crystal; space group; theory; remark; result
rhombohedral Sc4CoPt2Zn; R-3m; DFT-r2SCAN; -; "elastic constant (C11) 197 GPa; elastic constant (C12) 90.1 GPa; elastic constant (C13) 81.1 GPa; elastic constant (C33) 200 GPa; elastic constant (C44) 48.9 GPa; elastic constant (C14) -9.5 GPa"
rhombohedral Y2Rh3Pt; R-3m; DFT-r2SCAN; metallic, and in good metals electrons carry most of the heat; "bulk over shear modulus 2.50; longitudinal sound speed 4.97 km/s; transverse sound speed 2.54 km/s; mean sound speed 2.84 km/s; Debye temperature 324 K; minimum lattice thermal conductivity 0.82 W/(m K)"